Computed values

Formula; Symmetry; Case; Method; Remark; Result
KPb2OsO6; P21/c; -; r²SCAN; -; "6s-projected local density of states at the Fermi level per eV per lead atom 0.032; 6p-projected local density of states at the Fermi level per eV per lead atom 0.088; 5d-projected local density of states at the Fermi level per eV per osmium atom 0.68; 2p-projected local density of states at the Fermi level per eV per oxygen atom 0.12"
ordered W0.5Mo0.5SeTe; -; 2D slab; LDA; -; CBM depth below vacuum 4.05 eV
Au2PtLa5; Pbam; -; r²SCAN; -; "dNN(La–Pt) 2.83 Å; dNN(La–Au) 3.15 Å"
Ag(NO3)2; P21/c; -; r2SCAN+rVV10 and HSE06; -; max. polar LO freq. 1529 cm^-1
Ba2Ga7Al; P-4m2; -; r²SCAN; -; "λ_dip (reflectance) 740 nm; minimum reflectance of the dip 54 %"
Ti9Pt2N8; I4/mmm; -; r²SCAN; the magnetic order is undecided; "maximum local magnetic moment 0.61 μB; μ_0M_s 0.05 T; magnitude of the spin polarization at the Fermi level 5 %; lowest energy among non-FM spin configurations, referenced to FM 1 meV per magnetic atom"
PdCaAs; I41md; -; r²SCAN; metallic, and in good metals electrons carry most of the heat; "Pugh's ratio B/G 2.77; speed of sound (longitudinal) 4.59 km s⁻¹; transverse elastic wave velocity vt 2.27 km s⁻¹; average sound velocity 2.55 km s⁻¹; characteristic Debye temperature Θ 273 K; minimum lattice thermal conductivity κ_min 0.66 W m⁻¹ K⁻¹"
SnGaTi4; P-6m2; -; SCAN; doubtful: it includes the strain energy of another functional's geometry; heat of formation -0.44 eV atom⁻¹
Ti(0001) on LaOCl(001) (matlockite structure); -; -; r2SCAN+rVV10 with HSE06 band edges; -; Ec − EF at the interface 1.31 eV
FeCo3Mn4; P4/mmm; -; PBEsol+DMFT; -; theoretical bandgap energy 0.00 eV
Rb3O2F2; Immm; -; r2SCAN shifted to the HSE06 gap; -; "threshold energy for direct absorption of 1 per micrometer 5.63 eV; theoretical absorption onset energy minus bandgap 2.87 eV; direct-transition absorption coefficient α(589 nm) 0.00 per μm; theoretical maximum power conversion efficiency of a 0.5 μm thick solar cell from direct absorption 0.4 %"
SnSr6O8; Fm-3m; -; HSE; -; κL along the highest-κL direction (BTE, HSE06, 300 K) 5.04 W m⁻¹ K⁻¹